Computed values

formula; space group; functional; N(E_F) including spin-orbit coupling [per eV per atom]; cohesive energy including spin-orbit coupling [eV/atom]
Ni3Pt2Rh3; Pmmm, orthorhombic; r2SCAN; 1.06; 5.01